Computed values

With r2SCAN, we obtain for Mg4RhIrIn2 in P-6m2 a principal EFG component Vzz at the Rh site of 3.68 ×10²¹ V/m² and an asymmetry parameter of the electric field gradient at Rh of 0.00.
Calculations on BaCu2O2 in I41/amd with r2SCAN yield a principal EFG component Vzz at the Ba site of -8.49 ×10²¹ V/m², an asymmetry parameter of the electric field gradient at Ba of 0.00, a size of the Ba NMR quadrupolar coupling CQ of 48.5 MHz, a highest Ba NQR frequency of 24.2 MHz, a principal EFG component Vzz at the Cu site of -9.89 ×10²¹ V/m² and an asymmetry parameter of the electric field gradient at Cu of 0.52.
Calculations on Cs2CuHgBr6 in I4/mmm with r2SCAN+U+rVV10 yield a principal EFG component Vzz at the Cs site of -0.78 ×10²¹ V/m², an asymmetry parameter of the electric field gradient at Cs of 0.00, a size of the Cs NMR quadrupolar coupling CQ of 0.064 MHz, a highest Cs NQR frequency of 0.014 MHz, a principal EFG component Vzz at the Cu site of -6.95 ×10²¹ V/m² and an asymmetry parameter of the electric field gradient at Cu of 0.00.
Calculations on Au4GeBi2 in P21/m with r2SCAN yield a principal EFG component Vzz at the Ge site of -1.73 ×10²¹ V/m², an asymmetry parameter of the electric field gradient at Ge of 0.86, a size of the Ge NMR quadrupolar coupling CQ of 8.18 MHz and a highest Ge NQR frequency of 1.28 MHz.